Simulation summary

PbCl2-type calcium fluoride, Sc-for-Ca substitution (Sc_Ca), in the growth regime where the defect forms most readily by r2SCAN with HSE06 band edges → energy of defect formation with the Fermi level at the gap centre -1.69 eV
ordered Mg₀.₇₅Hg₀.₂₅Se (P4̄3m), Se-on-Hg antisite defect (Se_Hg), in the growth regime where the defect forms most readily by r2SCAN+rVV10 with HSE06 band edges (remark: further charges may be stable) → energy of defect formation with the Fermi level at the gap centre 1.67 eV
indium gallium zinc oxide (ZnInGaO₄) (Cmcm), Sn-for-In substitution (Sn_In), in the growth regime where the defect forms most readily by r2SCAN with HSE06 band edges → energy of defect formation with the Fermi level at the gap centre -1.22 eV
half-Heusler YPdBi (F-43m), Sb on Bi's site, in the growth that favours it most by r2SCAN with HSE06 band edges → energy of defect formation with the Fermi level at the gap centre -0.05 eV
Ba₄Nb₂TeO₁₂ (R3m), O vacancy defect (Vac_O), Wyckoff position 9b at (0.17, 0.83, 0.5), most favourable chemical potential limit for the defect by r2SCAN with HSE06 band edges (remark: further charges may be stable) → energy of defect formation with the Fermi level at the gap centre 1.55 eV
AgZnAlF6 (P-31c), Sr on Ag's site, in the growth that favours it most by r2SCAN with HSE06 band edges (remark: further charges may be stable) → energy of defect formation with the Fermi level at the gap centre 1.08 eV
aluminium oxide (Al₂O₃) (Pbcn), H in an interstitial position (Hᵢ), in the growth regime where the defect forms most readily by r2SCAN with HSE06 band edges → energy of defect formation with the Fermi level at the gap centre 2.38 eV
rocksalt strontium sulphide, Sr self-interstitial (Srᵢ), in the growth regime where the defect forms most readily by r2SCAN+rVV10 with HSE06 band edges (remark: further charges may be stable) → energy of defect formation with the Fermi level at the gap centre 2.08 eV
Mg₂Ga₂SeS₄ (P3̄m1), Se-on-S antisite defect (Se_S), defect at 2d (1/3, 2/3, 0.4), optimal synthesis conditions for its formation by r2SCAN+rVV10 with HSE06 band edges → energy of defect formation with the Fermi level at the gap centre -0.09 eV
orthorhombic BaZn₂As₂, C-for-As substitution (C_As), growth environment most conducive to this defect, lattice site 4c (0.35, 0.25, 0.04) by r2SCAN with HSE06 band edges → energy of defect formation with the Fermi level at the gap centre 2.25 eV
ZrCuSiAs-type LaZnAsO (P4/nmm), Nd on La's site, in the growth that favours it most by r2SCAN with HSE06 band edges → energy of defect formation with the Fermi level at the gap centre 0.02 eV
alpha-tin(II) selenide, Se vacancy defect (Vac_Se), in the growth regime where the defect forms most readily by r2SCAN+rVV10 with HSE06 band edges (remark: further charges may be stable) → energy of defect formation with the Fermi level at the gap centre 1.43 eV
sodium orthoplumbate (Na₄PbO₄) (P1̄), N-for-O substitution (N_O), Wyckoff 2i, x = 0.34, y = 0.35, z = 0.97, growth conditions giving the defect its lowest formation energy by r2SCAN with HSE06 band edges → energy of defect formation with the Fermi level at the gap centre 3.15 eV
CuCdAlTe3 (Cm), Si on Al's site, in the growth that favours it most by r2SCAN+rVV10 with HSE06 band edges (remark: further charges may be stable) → energy of defect formation with the Fermi level at the gap centre 0.97 eV
Ag2CdSiSe3S (Cm), F on S's site, in the growth that favours it most by r2SCAN+rVV10 with HSE06 band edges (remark: further charges may be stable) → energy of defect formation with the Fermi level at the gap centre 1.29 eV
Mg₂(BO₃)F (Pnma), Mg vacancy defect (Vac_Mg), growth environment most conducive to this defect, lattice site 4c (0.13, 0.25, 0.57) by r2SCAN with HSE06 band edges (remark: further charges may be stable) → energy of defect formation with the Fermi level at the gap centre 0.26 eV
K₄BeP₂ (R3̄m), O-for-P substitution (O_P), in the growth regime where the defect forms most readily by r2SCAN+rVV10 with HSE06 band edges → energy of defect formation with the Fermi level at the gap centre 1.18 eV
La₂Zn₂O₅ (Pnma), La self-interstitial (Laᵢ), in the growth regime where the defect forms most readily by r2SCAN with HSE06 band edges (remark: further charges may be stable) → energy of defect formation with the Fermi level at the gap centre 4.31 eV
antimony tritelluride (Sb₂Te₃) (C2/m), O-for-Te substitution (O_Te), Wyckoff 4i, x = 0.36, y = 0, z = 0.5, growth conditions giving the defect its lowest formation energy by r2SCAN+rVV10 with HSE06 band edges (remark: further charges may be stable) → energy of defect formation with the Fermi level at the gap centre 0.71 eV
CuSbS₃ (R3̄), Sb-on-Cu antisite defect (Sb_Cu), in the growth regime where the defect forms most readily by r2SCAN+rVV10 with HSE06 band edges (remark: further charges may be stable) → energy of defect formation with the Fermi level at the gap centre 0.33 eV
ordered ZnTe₀.₅Se₀.₅ (I4̄2d), Se-on-Te antisite defect (Se_Te), in the growth regime where the defect forms most readily by r2SCAN+rVV10 with HSE06 band edges → energy of defect formation with the Fermi level at the gap centre 0.03 eV
SrLuCuS₃ (Cmcm), Lu-on-Cu antisite defect (Lu_Cu), in the growth regime where the defect forms most readily by r2SCAN with HSE06 band edges (remark: further charges may be stable) → energy of defect formation with the Fermi level at the gap centre 3.17 eV
3R-molybdenum(IV) sulfide (R3m), Ta-for-Mo substitution (Ta_Mo), in the growth regime where the defect forms most readily by r2SCAN+rVV10 with HSE06 band edges → energy of defect formation with the Fermi level at the gap centre -0.46 eV
chalcopyrite CuGaSe2 (I-42d), Tm on Cu's site, in the growth that favours it most by r2SCAN with HSE06 band edges (remark: further charges may be stable) → energy of defect formation with the Fermi level at the gap centre 2.39 eV
Sc₃GaO₆ (R3̄), H in an interstitial position (Hᵢ), in the growth regime where the defect forms most readily by r2SCAN with HSE06 band edges → energy of defect formation with the Fermi level at the gap centre 1.36 eV
stillwellite-type LaSiBO₅ (P3₁), H in an interstitial position (Hᵢ), in the growth regime where the defect forms most readily by r2SCAN with HSE06 band edges → energy of defect formation with the Fermi level at the gap centre 1.73 eV
RbBi₅Te₈ (C2/m), Bi vacancy defect (Vac_Bi), Wyckoff 4i, x = 0.2, y = 0, z = 0.85, growth conditions giving the defect its lowest formation energy by r2SCAN+rVV10 with HSE06 band edges (remark: further charges may be stable) → energy of defect formation with the Fermi level at the gap centre 0.74 eV
ordered Mg₀.₅Zn₀.₅Se (Cm), Al-for-Mg substitution (Al_Mg), 2a position (0.25, 0, 0.74), optimal growth conditions for forming this defect by r2SCAN+rVV10 with HSE06 band edges → energy of defect formation with the Fermi level at the gap centre -0.38 eV
tetragonal PbTiO3 (P4mm), interstitial Fe, in the growth that favours it most by r2SCAN with HSE06 band edges (remark: further charges may be stable) → energy of defect formation with the Fermi level at the gap centre 1.25 eV
B (Pnnm), C on B's site, site 4g at 0.15 0.23 0, in the growth that favours it most by r2SCAN with HSE06 band edges (remark: further charges may be stable) → energy of defect formation with the Fermi level at the gap centre 1.72 eV
AgZn₂InS₄ (I4̄2m), Zn vacancy defect (Vac_Zn), in the growth regime where the defect forms most readily by r2SCAN with HSE06 band edges (remark: further charges may be stable) → energy of defect formation with the Fermi level at the gap centre 1.48 eV
SrSnSi₃O₉ (P6̄c2), Li-for-Sr substitution (Li_Sr), in the growth regime where the defect forms most readily by r2SCAN with HSE06 band edges (remark: further charges may be stable) → energy of defect formation with the Fermi level at the gap centre 1.31 eV